DFT results

r2SCAN with spin–orbit coupling gives hole transport in orthorhombic Li1 O4 Sc1 Si1 [Pnma] a maximum PF/τ at 300 K of 21 ×10¹⁰ W/(m K² s), a maximum PF/τ at 600 K of 29 ×10¹⁰ W/(m K² s) and a maximum PF/τ at 900 K of 31 ×10¹⁰ W/(m K² s).